Computed values

formula; symmetry; theory; lattice specific heat at 298 K in the harmonic approximation (r2SCAN) [J/(mol K)]
orthorhombic scandium cobalt germanide (Sc₃Co₂Ge₃); Cmcm; r2SCAN, harmonic, at constant volume; 184.8
Hf2Fe7; C2/m; r2SCAN, harmonic, at constant volume; 207.0